1. Fm-3m Na2O(110) on P-43m Cu3NbS4(110): r2SCAN+rVV10 with HSE06 band edges valence-band offset (Na2O minus Cu3NbS4) -0.406 eV, conduction-band offset (Na2O minus Cu3NbS4) 0.608 eV
2. Pm-3m BaSnO3(100) on P-43m Cu3NbSe4(100): r2SCAN+rVV10 with HSE06 band edges valence-band offset (BaSnO3 minus Cu3NbSe4) -0.609 eV, conduction-band offset (BaSnO3 minus Cu3NbSe4) -0.173 eV
3. tetragonal Ba2HfS4 (001) on SiO2 (001) (P4_12_12): r2SCAN+rVV10 with HSE06 band edges valence-band offset (Ba2HfS4 minus SiO2) 2.55 eV, conduction-band offset (Ba2HfS4 minus SiO2) -3.39 eV
4. orthorhombic ScAlN2 (100) [wurtzite (11-20)] on trigonal SrMg2Sb2 (10-11): r2SCAN+rVV10 with HSE06 band edges valence-band offset (ScAlN2 minus SrMg2Sb2) -0.84 eV, conduction-band offset (ScAlN2 minus SrMg2Sb2) 2.08 eV
5. rhombohedral Al2O3 (01-12) on orthorhombic KO (111), fit 2: r2SCAN+rVV10 with HSE06 band edges valence-band offset (Al2O3 minus KO) -2.98 eV, conduction-band offset (Al2O3 minus KO) 0.982 eV
6. Fm-3m NaBr(100) on F-43m AlP(110): r2SCAN+rVV10 with HSE06 band edges valence-band offset (NaBr minus AlP) -2.27 eV, conduction-band offset (NaBr minus AlP) 0.807 eV
7. zircon-type HfSiO4 (101) on monoclinic ZrSe3 (001): r2SCAN+rVV10 with HSE06 band edges valence-band offset (HfSiO4 minus ZrSe3) -1.17 eV, conduction-band offset (HfSiO4 minus ZrSe3) 5.18 eV
8. chalcopyrite MgGeP2 (101) on tetragonal AgGaS2 (101), fit 3: r2SCAN+rVV10 with dielectric-dependent hybrid r2SCAN band edges (remark: this method missed its lab check) valence-band offset (MgGeP2 minus AgGaS2) 0.04 eV, conduction-band offset (MgGeP2 minus AgGaS2) -0.35 eV
9. P63/mmc WS2(0001) on Fm-3m Rb2O(111): r2SCAN+rVV10 with HSE06 band edges valence-band offset (WS2 minus Rb2O) -0.455 eV, conduction-band offset (WS2 minus Rb2O) -1.70 eV
10. hexagonal BN (0001) on hexagonal MoTe2 (0001): r2SCAN+rVV10 with HSE06 band edges valence-band offset (BN minus MoTe2) -2.27 eV, conduction-band offset (BN minus MoTe2) 2.04 eV
11. wurtz-stannite AgCd2GaS4 (100) on cubic RuGe (100): r2SCAN+rVV10 with HSE06 band edges valence-band offset (AgCd2GaS4 minus RuGe) -1.21 eV, conduction-band offset (AgCd2GaS4 minus RuGe) 0.467 eV
12. tetragonal ZrO2 (100) on cubic GaN (110): r2SCAN+rVV10 with HSE06 band edges valence-band offset (ZrO2 minus GaN) -1.37 eV, conduction-band offset (ZrO2 minus GaN) 1.32 eV [experimental value: the interface of GaN with ZrO2: valence band offset 1 eV (GaN's edge is the higher, film, ZrO2 by atomic layer deposition, XPS), conduction band offset 1.2 eV (ZrO2's edge is the higher, film, ZrO2 by atomic layer deposition, XPS)]
13. delafossite CuCrO2 (01-12) on tetragonal CuGaSe2 (101): r2SCAN+rVV10 with HSE06 band edges valence-band offset (CuCrO2 minus CuGaSe2) -0.890 eV, conduction-band offset (CuCrO2 minus CuGaSe2) 1.01 eV
14. tetragonal ZnGeP2 (110) on tetragonal AgAlS2 (110): r2SCAN+rVV10 with dielectric-dependent hybrid r2SCAN band edges (remark: this method missed its lab check) valence-band offset (ZnGeP2 minus AgAlS2) 1.32 eV, conduction-band offset (ZnGeP2 minus AgAlS2) -0.61 eV
15. cubic BaSnO3 (110) on pyrochlore Gd2Ti2O7 (110): r2SCAN+rVV10 with HSE06 band edges (remark: 4f levels left out) valence-band offset (BaSnO3 minus Gd2Ti2O7) -0.19 eV, conduction-band offset (BaSnO3 minus Gd2Ti2O7) -2.09 eV
16. P4/nmm LaOBr(001) on P4/nmm TmOI(001), fit 2: r2SCAN+rVV10 with HSE06 band edges (remark: 4f levels left out) valence-band offset (LaOBr minus TmOI) -1.18 eV, conduction-band offset (LaOBr minus TmOI) -0.166 eV
17. orthorhombic KCuO2 (010) on hexagonal MoSe2 (0001): r2SCAN+rVV10 with HSE06 band edges valence-band offset (KCuO2 minus MoSe2) -0.128 eV, conduction-band offset (KCuO2 minus MoSe2) 1.41 eV
18. tetragonal PdSe (001) on PbFCl-type CaHBr (001): r2SCAN+rVV10 with HSE06 band edges valence-band offset (PdSe minus CaHBr) 2.30 eV, conduction-band offset (PdSe minus CaHBr) -1.94 eV
19. rhombohedral ScBO3 (10-11) on rhombohedral InGaZnO4 (11-20): r2SCAN+rVV10 with HSE06 band edges valence-band offset (ScBO3 minus InGaZnO4) -0.131 eV, conduction-band offset (ScBO3 minus InGaZnO4) 3.20 eV
20. orthorhombic CaBr2 (010) on antiperovskite K3AuO (110): r2SCAN+rVV10 with HSE06 band edges valence-band offset (CaBr2 minus K3AuO) -4.76 eV, conduction-band offset (CaBr2 minus K3AuO) -0.282 eV
21. rock-salt CdO (100) on tetragonal Sr2ZnN2 (001): r2SCAN+rVV10 with HSE06 band edges valence-band offset (CdO minus Sr2ZnN2) -0.70 eV, conduction-band offset (CdO minus Sr2ZnN2) -1.44 eV
22. half-Heusler LiZnP (110) on c-BN (110): r2SCAN+rVV10 with HSE06 band edges valence-band offset (LiZnP minus BN) 2.33 eV, conduction-band offset (LiZnP minus BN) -1.61 eV
23. tetragonal ZnSnP2 (110) on tetragonal Si3Ge (112) [diamond structure (110)], fit 3: r2SCAN+rVV10 with dielectric-dependent hybrid r2SCAN band edges (remark: not checked against measurements) valence-band offset (ZnSnP2 minus Si3Ge) -0.47 eV, conduction-band offset (ZnSnP2 minus Si3Ge) 0.51 eV
24. Fm-3m PbSe(100) on Fm-3m AgCl(100): r2SCAN+rVV10 with HSE06 band edges valence-band offset (PbSe minus AgCl) 1.00 eV, conduction-band offset (PbSe minus AgCl) -1.05 eV
25. cubic ZnGa2O4 (110) on tetragonal BaTiO3 (110), fit 2: r2SCAN+rVV10 with HSE06 band edges valence-band offset (ZnGa2O4 minus BaTiO3) -0.178 eV, conduction-band offset (ZnGa2O4 minus BaTiO3) 0.957 eV
26. rhombohedral Ba3Nb2O8 (01-12) on cubic Si (100), fit 2: r2SCAN+rVV10 with HSE06 band edges valence-band offset (Ba3Nb2O8 minus Si) -2.84 eV, conduction-band offset (Ba3Nb2O8 minus Si) 2.24 eV
27. P-4m2 AlInP2(001) [zincblende (100)] on F-43m BeTe(100), fit 2: r2SCAN+rVV10 with dielectric-dependent hybrid r2SCAN band edges (remark: not checked against measurements) valence-band offset (AlInP2 minus BeTe) -0.73 eV, conduction-band offset (AlInP2 minus BeTe) -1.08 eV
28. Pnma Sb2S3(101) on C2/c Bi2Se3O10(100): r2SCAN+rVV10 with HSE06 band edges valence-band offset (Sb2S3 minus Bi2Se3O10) 2.26 eV, conduction-band offset (Sb2S3 minus Bi2Se3O10) -0.651 eV
29. triclinic HfZrO4 (101) [baddeleyite (-101)] on monoclinic HgCdO2 (11-1): r2SCAN+rVV10 with HSE06 band edges valence-band offset (HfZrO4 minus HgCdO2) -0.44 eV, conduction-band offset (HfZrO4 minus HgCdO2) 3.08 eV
30. orthorhombic SrCO3 (101) on X1-La2SiO5 (100): r2SCAN+rVV10 with HSE06 band edges valence-band offset (SrCO3 minus La2SiO5) -0.56 eV, conduction-band offset (SrCO3 minus La2SiO5) -0.40 eV
31. cubic AlP (110) on tetragonal ZnSnP2 (110), fit 4: r2SCAN+rVV10 (remark: this method missed its lab check) valence-band offset (AlP minus ZnSnP2) -0.84 eV, conduction-band offset (AlP minus ZnSnP2) -0.25 eV
32. cubic BP (111)B on hexagonal MoSe2 (0001): r2SCAN+rVV10 with HSE06 band edges valence-band offset (BP minus MoSe2) -0.760 eV, conduction-band offset (BP minus MoSe2) -0.211 eV